Computed values

Formula, Space group, Case, Functional, Remark, Result
Mo (110) on LaBO3 (100), -, -, r2SCAN+rVV10 with HSE06 band edges, this method failed a lab check: a barrier's change between two metals on one substrate, electron barrier 2.46 eV; hole barrier 4.27 eV
PbF2 (110) (fluorite type)–Cu (001) interface, -, -, r2SCAN+rVV10, this method failed a lab check: a work of adhesion's change between two substrates, work of separation 0.580 J/m²; work of adhesion (at most twice the metal's surface energy) 0.579 J/m²; contact angle 136 degrees
Ta2SnO6, "C2/c, no. 15", under biaxial strain of -1.5% in the (010) plane, PET-OMAD-S (machine-learned potential), -, "energy relative to the unstrained cell 3.298 meV/atom; mean in-plane stress, positive in tension -2.777 GPa"
Cr2RuSe4, P-1, -, r²SCAN, -, hole mass (at 13° from the normal to the ab plane) 0.55 m_e; hole mass (at 13° from [1−10]) 1.6 m_e; hole mass (along [110]) 6.6 m_e
Pt8Ga2Sn, "C2/m, no. 12", -, r²SCAN, -, interband ε2 (3 eV) 12; interband ε2 (5 eV) 7.4
TiPd5Cu2, Pbam, -, r²SCAN, -, quadrupole coupling size (Cu) 10.1 MHz; highest NQR line (Cu) 5.11 MHz
Fe5Zn2Ga, "I4/mmm, no. 139", -, r²SCAN, -, nearest neighbours (Fe–Fe) 2.53 Å; nearest neighbours (Fe–Ga) 2.53 Å; nearest neighbours (Zn–Zn) 2.53 Å
C5H12N8O8, I-4, -, r2SCAN+rVV10, -, "electrons per atom (filled shells, C 2p) 2.9; band centre from the valence band top (filled shells, C 2p) -4.74 eV; electrons per atom (filled shells, H 1s) 0.6; band centre from the valence band top (filled shells, H 1s) -5.64 eV; electrons per atom (filled shells, O 2p) 4.4; band centre from the valence band top (filled shells, O 2p) -2.70 eV"
Sr2GaSiP, P21/m, self-trapped hole, r2SCAN+rVV10, no self-trapped carrier was found, trapping energy 0.00 eV
Ba3ScHf2O9, P-3m1, "neutral Hf vacancy, 30-atom cell", r2SCAN+D3(BJ)-ATM+SOC, -, density of states within about 0.4 eV of the Fermi level 0.944 states/eV per atom
MnNF, "Pmn21, no. 31", P = 2 GPa, HSE, -, magnetic moment 0.00 μB per atom
ordered RuSe1.5S0.5, "P21, no. 4", -, HSE, -, calculated least direct gap 1.44 eV; calculated band gap with spin-orbit coupling 1.24 eV
ordered Ba0.5Sr0.5CuO4, "P1, no. 1", -, GGA-PBEsol, -, calculated band gap 0.68 eV
Rb2UBr6, "P21/c, no. 14", -, r2SCAN+U, -, calculated band gap 1.78 eV
FeC4O4Br2, "C2, no. 5", -, r2SCAN+U+rVV10, -, formation energy -0.59 eV per atom
K2LiSb, "R3m, no. 160", -, HSEsol, -, lowest optical phonon at the zone centre (negative if imaginary) 90.14 cm⁻¹
Zr3Pd4Bi4, I-42m, holes, HSE06+SOC, -, Seebeck coefficient at 900 K (doping 1e+18 per cm³) -74 μV/K; Seebeck coefficient at 900 K (doping 1e+19 per cm³) 296 μV/K; Seebeck coefficient at 900 K (doping 1e+20 per cm³) 314 μV/K; Seebeck coefficient at 900 K (doping 1e+21 per cm³) 135 μV/K
Cs2Au2SnS4, Fddd, electrons, HSE06+SOC, -, Seebeck coefficient at 900 K (doping 1e+18 per cm³) -547 μV/K; Seebeck coefficient at 900 K (doping 1e+19 per cm³) -352 μV/K; Seebeck coefficient at 900 K (doping 1e+20 per cm³) -181 μV/K; Seebeck coefficient at 900 K (doping 1e+21 per cm³) -68 μV/K
GaAlSe3, Cmc21, -, r2SCAN+rVV10, -, mean Bader basin volume (Ga) 14.2 Å³; mean Bader basin volume (Al) 5.8 Å³; mean Bader basin volume (Se) 31.5 Å³
La5BiS4, "C2/m, no. 12", -, r2SCAN+rVV10, -, "electrons per atom (filled shells, La 5d) 2.1; electrons per atom (filled shells, La 4f) 0.2; band centre from the Fermi level (filled shells, La 4f) -2.28 eV; electrons per atom (filled shells, Bi 6s) 1.5; band centre from the Fermi level (filled shells, Bi 6s) -10.87 eV; electrons per atom (filled shells, Bi 6p) 3.6"
MgZnGeO4, "P4122, no. 91", -, r²SCAN, -, rms displacement along one axis at 298 K (Mg) 0.068 Å; rms displacement along one axis at 298 K (Zn) 0.070 Å; rms displacement along one axis at 298 K (Ge) 0.056 Å; rms displacement along one axis at 298 K (O) 0.066 Å
LaYO2(O2), "Cm, no. 8", -, r²SCAN, -, electron Frohlich coupling 3.48; electron polaron binding 229 meV; hole Frohlich coupling 4.14; hole polaron binding 273 meV; mean longitudinal polar phonon 62 meV
wurtzite ZnO, -, Al_Zn–Cu_Zn complex, HSE, -, transition level above valence band (+1/0) 2.28 eV; transition level below conduction band (+1/0) 0.25 eV
Cu4AuSb, F-43m, -, r²SCAN, -, permittivity at 633 nm (ε1) -16; permittivity at 633 nm (ε2) 17
rhombohedral perovskite LaAlO3, -, La_i defect, HSE, -, zero phonon line (hole capture at charge +2) 4.01 eV; relaxation energy (hole capture at charge +2) 0.35 eV; mean phonon energy (hole capture at charge +2) 76 meV; lower bound on the Huang Rhys factor (hole capture at charge +2) 4.6; classical barrier to nonradiative capture (hole capture at charge +2) 9.42 eV; emission peak if radiative (hole capture at charge +2) 3.65 eV
K2Na2PoS, P4/nmm, -, GGA-PBEsol, -, lowest optical phonon at the zone centre (negative if imaginary) 21.56 cm⁻¹; mean electronic relative permittivity 4.499; long-wavelength refractive index (mean over directions) 2.121
FrPaBr6, "R-3m, no. 166", -, r2SCAN+rVV10, -, electron density of states mass 31 m_e; effective density of conduction states at 300 K 4.3e+21 per cm³; distance to the next conduction band 0.23 eV; hole mass 2.2 m_e; hole density of states mass 5.5 m_e; effective density of valence states at 300 K 3.2e+20 per cm³
MgHg2S3, "Cmc21, no. 36", -, r2SCAN+rVV10, -, elastic constant (C44) 13.3 GPa; elastic constant (C55) 12.5 GPa; elastic constant (C66) 14.5 GPa
NdFe2Ge2, I4/mmm, -, r²SCAN, -, plasma frequency 3.89 eV; rms Fermi velocity 4.96 ×10⁵ m/s; resistivity times mean free path 19.0 ×10⁻¹⁶ Ω m²; lowest plasma frequency 3.71 eV; highest plasma frequency 4.23 eV; resistivity times mean free path along best axis 18.1 ×10⁻¹⁶ Ω m²
Tb2Au2Sn, "P4/mbm, no. 127", -, r²SCAN, -, "electrons per atom (filled shells, Sn 5p) 3.0; band centre from the Fermi level (filled shells, Sn 5p) -2.68 eV"
LiSbF6, "R-3, no. 148", H_i defect, r2SCAN with HSE06 band edges, -, zero phonon line (hole capture at charge 0) 5.88 eV; relaxation energy (hole capture at charge 0) 2.28 eV; mean phonon energy (hole capture at charge 0) 71 meV; lower bound on the Huang Rhys factor (hole capture at charge 0) 31.9; classical barrier to nonradiative capture (hole capture at charge 0) 1.43 eV; emission peak if radiative (hole capture at charge 0) 3.60 eV
GdYPBr2, "P3m1, no. 156", -, r2SCAN+rVV10, -, mean Bader basin volume (Gd) 17.7 Å³; mean Bader basin volume (Y) 15.4 Å³; mean Bader basin volume (P) 29.7 Å³; mean Bader basin volume (Br) 36.7 Å³